DFT results

AuCaSnSr (space group F-43m) was studied in r2SCAN, where its D(EF) equals 0.55 per eV per atom. Within r²SCAN+U, B2GeMnO6 (space group R-3) is found to have a Mn root mean square displacement (1D RMSD) at 0 K of 0.043 Å, a Ge root mean square displacement (1D RMSD) at 0 K of 0.033 Å, a B root mean square displacement (1D RMSD) at 0 K of 0.050 Å and an O root mean square displacement (1D RMSD) at 0 K of 0.051 Å. Within r²SCAN+rVV10, C14H8Cl4K2O5 (space group C2/c) is found to have a mean Bader basin volume V_Bader of K of 20.0 Å^3, a mean Bader basin volume V_Bader of H of 4.9 Å^3, a mean Bader basin volume V_Bader of C of 9.5 Å^3, a mean Bader basin volume V_Bader of O of 17.9 Å^3 and a mean Bader basin volume V_Bader of Cl of 28.5 Å^3. N3Pr3Se2Si (space group R-3) was studied in r2SCAN, where its ab-plane hole mass equals 8.0 mₑ and its hole effective mass along the c axis equals 15 mₑ. Within r2SCAN, an iron dopant on a magnesium site in chalcopyrite As2MgSi (substitution level 1/10) is found to have a M_tot per cell of 4 μ_B and a largest single-site spin moment (m_max) of 3.353 μ_B. MnNi7(331) surface (space group Fm-3m) was studied in r2SCAN, where its E_surf equals 2.38 J m⁻². Within HSE06+SOC, Cu2ZrSe2S (space group C2/m) is found to have an intrinsic carrier density at 600 K of 9.6e+14 per cm³ and an intrinsic carrier density at 900 K of 8.8e+16 per cm³. Ba12PtAu5 (space group C2/m) was studied in r²SCAN+rVV10, where its computed fundamental gap including spin–orbit effects equals 0.00 eV. Within r²SCAN with HSE06 band edges, an indium dopant on a tin site in O4Sn2Ti (space group P42/mbc) (at the chemical potential limit most favorable to the defect) is found to have a formation energy ΔEf with the Fermi level at the center of the bandgap of 0.85 eV. CaHfIr2Zr (space group I-4m2) was studied in r2SCAN, where its ε″ (interband, 0.5 eV) equals 50, its ε″ (interband, 0.75 eV) equals 22, its ε″ (interband, 1 eV) equals 18, its ε″ (interband, 1.25 eV) equals 13, its ε″ (interband, 1.5 eV) equals 14 and its ε″ (interband, 2 eV) equals 13. Within r²SCAN+rVV10, the NiS(10-11)/Si2N2O(010) interface (remark: this method failed a lab check: work of separation) is found to have an ideal work of separation (W_sep) of 1.05 J m⁻². Within r²SCAN+rVV10 with HSE06 band edges, the HfO2(011) [Pbca]/CaPtF6(01-12) heterojunction is found to have an Ev(HfO2) - Ev(CaPtF6) of 0.825 eV and an Ec(HfO2) - Ec(CaPtF6) of 2.19 eV. the MgWO4(110)/cubic HfO2(110) interface was studied in r²SCAN+rVV10, where its ideal work of separation (W_sep) equals 2.67 J m⁻², its closest atomic contact across the interface equals 1.99 Å and its interface dipole barrier equals 0.83 eV. NbO10V3 (space group P-4m2) was studied in r²SCAN+rVV10, where its self-trapped electron level depth equals 0.84 eV, its self-trapping energy EST for electrons equals 0.23 eV and its EST (electron localised on a metal or metalloid) equals 0.23 eV. Within r2SCAN, B3Os7 (space group P63mc) is found to have a magnetization M of 0.00 μ_B/atom. Within r2SCAN, C2InTi4Zn (space group P-6m2) is found to have a ΔHf of -0.70 eV/atom. HgTe2Zn (space group P-4m2) was studied in HSE06, where its cell length a equals 4.484 Å, its unit-cell edge length c equals 12.76 Å, its calculated density equals 6.746 g/cm3 and its mean nearest-neighbour distance equals 2.734 Å. CoSiTa (space group P42/mmc) was studied in r2SCAN, where its R(589 nm) equals 49.05 %, its real refractive index (589 nm) equals 4.392, its extinction coefficient k at 589 nm equals 2.325, its real refractive index (193 nm) equals 1.809 and its extinction coefficient k at 193 nm equals 2.766. AuInS (space group P21/c) was studied in r2SCAN, where its volume equals 23.2 Å³/atom. AuFr2O2 (space group I4/mmm) was studied in r²SCAN+rVV10, where its Fr-site Vzz equals 13.8 ×10²¹ V/m², its EFG asymmetry parameter η at the Fr site equals 0.04, its O-site Vzz equals -9.41 ×10²¹ V/m², its EFG asymmetry parameter η at the O site equals 0.03, its O quadrupolar coupling magnitude equals 5.83 MHz and its highest O NQR frequency equals 1.75 MHz. Al on Zn's site in CdZn3Se4 (space group Amm2) (site 4e at 0.5 0.25 0.25) was studied in r²SCAN+rVV10 with HSE06 band edges, where its donor ionization energy (0/+) equals 0.02 eV. Within r²SCAN+rVV10 shifted to the HSE06 gap, AgBiGe2Se6 (space group C2/c) is found to have a computed absorption onset relative to the band gap of 0.41 eV, a direct-transition absorption onset at α = 10 × 10⁴ cm⁻¹ of 1.78 eV, a direct absorption coefficient at 589 nm of 17 per μm and an ideal PCE at 0.5 μm absorber thickness (direct transitions only) of 21.1 %. Within r²SCAN+U, B5NdNiO10(10-2) surface (space group P21/c) (O termination above Nd) is found to have a perpendicular relaxation of the outermost oxygen atoms away from the slab's central plane of -0.16 Å. Ca2Pt3AgAl4 (space group P-4m2) was studied in r2SCAN, where its volume equals 19.1 Å³/atom. CeCl2F2 (space group Cmmm) was studied in r²SCAN+rVV10, where its energy above the convex hull equals 76 meV/atom, its atomisation energy per atom equals 4.84 eV/atom and its calculated density equals 4.16 g/cm3. Within HSE06, Br7ClCr2 (space group Cm) (lattice parameters set to Mo2Br7Cl values) is found to have a computed bandgap energy of 1.25 eV. V substituting for Pd in PdSe2 (space group Pa-3) (1 in 8) was studied in TASK, where its near-Fermi-level density of states (DOS, window half-width ≈ 0.4 eV) equals 0.585 states/eV per atom. CHfSnZr (space group P-6m2) was studied in r2SCAN, where its ΔHf equals -0.86 eV/atom. the HfB12(110)/AlInAs2(100) [zincblende (110)] interface was studied in r²SCAN+rVV10, where its closest atomic contact across the interface equals 2.06 Å and its interface dipole barrier equals 0.19 eV. Cd4S7SeZn4 (space group P3m1) was studied in LDA, where its ΔHf equals -0.72 eV/atom. Within PBEsol, AsBePRb4 (space group R3m) is found to have a ΔHf of -0.35 eV/atom. Within HISS, Co2YZn(11-20) surface (space group R3m) (4.0 Å thick film) (remark: doubtful: it includes the strain energy of another functional's geometry) is found to have an E_surf of 1.42 J m⁻².